Calculations on ScHBrCl (P-6m2) with r²SCAN+rVV10 yield a hole effective mass in the ab plane of 1.9 m_0 and a hole effective mass along the c axis of 2.8 m_0.
Calculations on MnB2I8 (C2/m) with r²SCAN+U+rVV10 yield a hole effective mass along a direction 16° from [10−1] of 0.68 m_0, a m*_h,b of 1.1 m_0 and a hole effective mass along a direction 19° from [101] of 9.6 m_0.
Calculations on Tl2PaNpO6 (I4/mmm) with r²SCAN yield a hole effective mass in the ab plane of 4.3 m_0 and a hole effective mass along the c axis of 18 m_0.
Calculations on CaAg2SiTe4 (I-42m) with r²SCAN+rVV10 yield a hole effective mass in the ab plane of 0.56 m_0 and a hole effective mass along the c axis of 0.39 m_0.
With r²SCAN, we obtain for K2PdF4 (C2/m) a hole effective mass along the c axis of 25 m_0 and a m*_h,b of 35 m_0.
Calculations on K2MgZrMo4O16 (C2/m) with r²SCAN yield a m*_h,b of 2.8 m_0 and a hole effective mass at 21 degrees from the direction perpendicular to the ab plane of 24 m_0.
Calculations on CsInSn2F8 (P-1) with r²SCAN yield a m_h* (24° from b) of 1.8 m_0, a hole effective mass along a direction 9° from [11−1] of 3.6 m_0 and a hole effective mass along a direction 17° from [101] of 6.5 m_0.
With r²SCAN, we obtain for AgBiCuF6 (C2/c) a m*_h,b of 4.2 m_0, a hole effective mass along a direction 12° from [10−1] of 6.7 m_0 and a hole effective mass along a direction 13° from [101] of 17 m_0.
Calculations on Cu4ZrS4 (I-42m) with r²SCAN yield a hole effective mass in the ab plane of 2.4 m_0 and a hole effective mass along the c axis of 3.3 m_0.
Calculations on CdPt(PO4)2 (C2/m) with r²SCAN yield a m*_h,b of 1.9 m_0 and a hole effective mass at 3° from the a* axis of 3.8 m_0.
With r²SCAN+rVV10, we obtain for As2Se2S (R3m) a hole effective mass in the ab plane of 0.54 m_0 and a hole effective mass along the c axis of 0.43 m_0.
Calculations on TlHBr2 (I4/mcm) with r²SCAN+rVV10 yield a hole effective mass in the ab plane of 0.58 m_0 and a hole effective mass along the c axis of 0.60 m_0.